Calculated properties

OFR2 gives U₂Pd₂In in P4/mbm (remark: other calculations of this phase find no net moment) a magnetic moment per formula unit of 4.49 μB.
r2SCAN+D4 predicts that CuGeI₃ in P3m1 has a net magnetic moment per f.u. of 0.00 Bohr magnetons.
r2SCANh predicts that PrCuSe₂ in P2₁/c (remark: 4f moments left out) has a total magnetic moment of 0.00 μB/formula unit.
DFT (r2SCAN) predicts that AlMo₃N₅ in Pmn2₁ has a net magnetic moment of 0.00 μB per formula unit.
rVV10 predicts that CrI3 in R-3 has a net magnetic moment of 3.0 μB per formula unit.
r2SCAN+rVV10 predicts that Hf2RhAl3 in R-3m has a total spin moment of 0.00 μB/formula unit.
r2SCAN+rVV10 predicts that KScSe₂ in R3̄m has a magnetic moment per formula unit of 0.00 μB.
DFT (r2SCAN) gives Cs₂KCrF₇ in P4/mbm (remark: another spin order may be lower) a total spin moment of 2.00 μB/formula unit.